Calculated properties

| Formula | Space group | Case | Method | Remark | Result | expt. |
|---|---|---|---|---|---|---|
| RbAgBiCl6 | C2 | - | r²SCAN+rVV10 | - | mean Bader charge (Rb) 0.88 e; mean Bader charge (Ag) 0.87 e; mean Bader charge (Bi) 1.76 e; mean Bader charge (Cl) -0.58 e | - |
| Sc4Pd2AuGa | R-3m | Sn_Ga, on 1 of 4 sublattice sites | GGA-PBEsol | - | substitution energy -0.02 eV | - |
| MgLaAuGa | F-43m | - | HSE | doubtful | density of states within about 0.2 eV of the Fermi level 0.383 states/eV per atom | - |
| Ca3CoN3 | P6_3/m | - | r²SCAN | - | shear modulus 52 GPa; Young's modulus 129 GPa | - |
| MgAs2O6 | P-31m | -1.6% [11-20] uniaxial strain | SevenNet-l3i5 (machine-learned potential) | - | energy relative to the unstrained cell 2.148 meV/atom; uniaxial stress, positive in tension -4.121 GPa | - |
| Nb2Pd9Cu | P4/mmm | - | r²SCAN | - | states at the Fermi level 0.30 per eV per atom | - |
| Mo4W5 | P-3m1 | lattice fixed to that of Ta4W5 | GGA-PBEsol | without LO-TO splitting | highest zone-center phonon 229 cm-1 | - |
| ZrO(SeO4) | C2/c | - | r²SCAN | - | electronic permittivity 3.43; refractive index 1.85; birefringence 0.279; reflectance below the gap 0.089; electronic polarisability 11.1 Å³ per formula unit; highest polar longitudinal frequency 1004 cm-1 | - |
| LaY2ScSb4 | P2/m | - | r²SCAN+rVV10 | - | colour CIELAB (L*) 69; colour CIELAB (a*) 1; colour CIELAB (b*) -1; colour CIELAB (C*) 1 | - |
| P63/mmc Ti(0001) on Pnma CaTiO3(100) | - | - | r²SCAN+rVV10 with HSE06 band edges | this method failed a lab check: a barrier's change between two metals on one substrate | electron barrier 0.159 eV; hole barrier 3.77 eV | - |
| Na2S2O6·2H2O | Pnma | - | r²SCAN | - | vibrational free energy (50 K) 140 meV/atom; vibrational free energy (100 K) 138 meV/atom; vibrational free energy (200 K) 129 meV/atom; vibrational free energy (298 K) 113 meV/atom; vibrational free energy (600 K) 37 meV/atom; vibrational free energy (1000 K) -111 meV/atom | - |
| Sr2Pd3AuAl4 | P-4m2 | - | r²SCAN | - | absorption of a small sphere in water (400 to 700 nm) 34 μm²/μm³; absorption of a small sphere in water (700 to 1350 nm) 3.8 μm²/μm³ | - |
| paraelectric SbSI | Pnma | - | MS2 | - | elastic constant C33 13.2 GPa; elastic constant C44 14.8 GPa; elastic constant C66 9.1 GPa | - |
| MgPd4Ag | C2/m | - | r²SCAN | - | volume 15.6 Å³/atom | - |
| BaCaFeSe3 | Cmcm | - | r²SCAN+rVV10 | - | electron density of states mass 10 m_e; effective density of conduction states at 300 K 8.3e+20 per cm³; distance to the next conduction band of its spin 0.00 eV; hole mass 3.9 m_e; hole density of states mass 4.3 m_e; effective density of valence states at 300 K 2.2e+20 per cm³ | - |
| MnH2Se2 | C2/m | - | r²SCAN+rVV10 | - | interband onset 0.66 eV; sunlight absorbed by an opaque piece 63 %; daylight through a 10 nm film 48 %; width of hyperbolic range 0.00 eV; mean interband ε2 from 800 to 2500 nm 8.7 | - |
| Ce2P3N7 | C2/c | - | r²SCAN | - | electrons per atom (filled shells, N 2p) 4.1; band centre from the valence band top (filled shells, N 2p) -5.06 eV | - |
| BaTiO3 | Amm2 | +1.5% shear strain between [001] and [010] | HISS | - | theoretical smallest direct gap 4.861 eV | unstrained BaTiO3 (P4mm): smallest direct gap = 3.05 eV (298 K, optical absorption) |
| MnFeAl2 | P4/mmm | ε_biax = +2% in the (100) plane | r²SCAN | - | theoretical band gap 0.00 eV | - |
| HfTaMoRu | P4mm | - | GGA-PBEsol | - | lowest optical phonon at the zone centre (negative if imaginary) 89.25 cm⁻¹; resistivity from phonons at 300 K (in the basal plane) 13.44 μΩ cm; resistivity from phonons at 300 K (along c) 18.09 μΩ cm; electron-phonon coupling constant λ 0.498; electrons' mean free path at 300 K 7.635 nm | - |
| Ba2Pd4Zn3Ga | P-4m2 | - | r²SCAN | - | volume 21.0 Å³/atom | - |
| Ag3PuI2Cl6 | C2/m | - | r²SCAN+U | - | formation energy -1.07 eV/atom | - |
| ZnCN2 | I-42d | Cr_Zn | r²SCAN with HSE06 band edges | - | zero phonon line (electron capture at charge +1) 2.83 eV; relaxation energy (electron capture at charge +1) 0.70 eV; mean phonon energy (electron capture at charge +1) 105 meV; lower bound on the Huang Rhys factor (electron capture at charge +1) 6.7; classical barrier to nonradiative capture (electron capture at charge +1) 1.63 eV; emission peak if radiative (electron capture at charge +1) 2.13 eV | - |
| Ti2MoMn3 | P4/mmm | - | r²SCAN | - | states at the Fermi level per eV per atom of its element (Ti 3d) 0.23; states at the Fermi level per eV per atom of its element (Mo 4d) 0.22; states at the Fermi level per eV per atom of its element (Mn 3d) 0.44 | - |